When tetragonal Ga2Te5 (digallium pentatelluride) (No. 87) is calculated with PBEsol+D3(BJ)-ATM, the volume of the conventional unit cell is 392.8 Å³, the number of formula units Z is 2 and the volume per atom is 28.06 Å³.

We ran r²SCAN on trigonal AlInN2 (No. 156) and found that its conventional cell volume (4 atoms) is 51.69 Å³.

When tetragonal ThCrLaN4 (No. 107) is calculated with r²SCAN, the unit cell volume is 183.0 Å³, the number of formula units Z is 2 and the volume per atom is 13.07 Å³.

When rhombohedral Zn6BeSe7 (No. 160) is calculated with r²SCAN, the unit cell volume (hexagonal axes, Z = 3) is 922.2 Å³.

When hexagonal CuHf4C2S (No. 187) is calculated with BEEF-vdW, the unit cell volume is 122.8 Å³ and the number of formula units Z is 1.

When monoclinic HfZrSiTa (No. 6) is calculated with r²SCAN, the cell volume V (8 atoms) is 153.5 Å³ and the volume per atom is 19.19 Å³.

When monoclinic Fe4P3O15H3 (No. 15) is calculated with r²SCAN+U, the volume of the conventional unit cell is 1062 Å³ and the number of formula units Z is 4.

We ran HSE06 on rhombohedral PtRaCl6 (No. 166) and found that its volume of the conventional unit cell (hexagonal axes) is 664.1 Å³ and its number of atoms in the cell is 24.

When cubic ZrHf (No. 221) is calculated with PBEsol, the volume of the conventional unit cell is 42.99 Å³, the number of formula units Z is 1 and the volume per atom is 21.50 Å³.

We ran PET-OMat-S (machine-learned potential) on cubic Al3BN4 (No. 215) and found that its cell volume V is 75.17 Å³ and its number of atoms in the cell is 8.

When tetragonal AgScY2 (No. 99) is calculated with r²SCAN, the unit cell volume (4 atoms) is 106.3 Å³.

When rhombohedral MoLiO2 (No. 166) is calculated with r²SCAN+U, the cell volume V (hexagonal axes) is 121.6 Å³, the number of formula units Z is 3 and the volume per atom is 10.13 Å³.

We ran r²SCAN on triclinic Ti12Zr4Cs8O35Te (No. 1) and found that its conventional cell volume (60 atoms) is 1098 Å³.

We ran PBEsol on monoclinic BiGa2SbS4 (No. 3) and found that its unit cell volume is 174.1 Å³, its number of formula units Z is 1 and its volume per atom is 21.76 Å³.

We ran r²SCAN+rVV10 on rhombohedral KGeF3 (No. 160) and found that its cell volume (hexagonal axes) is 273.4 Å³ and its number of formula units Z is 3.

When cubic InIr2Sc (No. 225) is calculated with r²SCAN, the unit cell volume is 265.6 Å³ and the number of atoms in the cell is 16.